r2SCAN meta-GGA run on ramsdellite titania (space group Pnma, No. 62) finished: cell volume V (12 atoms) = 136.0 Å³
SevenNet-0+D3(BJ) (machine-learned potential) run on AgYS₂ (space group P3m1, No. 156) finished: unit cell volume (Z = 1) = 91.21 Å³
DFT (PBEsol) run on PbCaK₂I₆ (space group Fm3̄m, No. 225) finished: cell volume (40 atoms) = 1869 Å³
r2SCAN meta-GGA run on Ta₃AlN₄ (space group Pm3̄m, No. 221) finished: unit cell volume = 82.64 Å³, number of atoms in the cell = 8